Computed values

r2SCAN predicts that Sn4Se3Te (space group Cmmm) has a unit-cell volume of 454.9 Å³ and a number of formula units Z of 2.